DFT results

Y₃CoO₆ (R-3), (21-34) slab, against: CdTe
functional: band alignment (HSE06, as a correction to r2SCAN+rVV10)
remark: about 0.6 eV more on a face of like energy
HSE06 hole injection barrier from CdTe at the lowest-energy surface: 0.24 eV
lower of the HSE06 electron and hole injection barriers from CdTe: 0.24 eV